Simulation summary

ytterbium nickel germanide YbNi<sub>2</sub>Ge<sub>2</sub> (space group I4/mmm), (001) surface, top layer Ge, then 2 Ni and, on the other side, top layer Yb, then Ge | r2SCAN | avg. surface energy γ<sub>s</sub>: 1.38 J/m2 | mean surface stress (f<sub>xx</sub> + f<sub>yy</sub>)/2 (tension positive): 0.4 N/m
strontium rhodium germanide SrRhGe<sub>3</sub> (space group I4mm), (001) surface, top layer Sr, then Ge and, on the other side, top layer Rh, then 2 Ge | r2SCAN | avg. surface energy γ<sub>s</sub>: 1.19 J/m2 | mean surface stress (f<sub>xx</sub> + f<sub>yy</sub>)/2 (tension positive): 0.9 N/m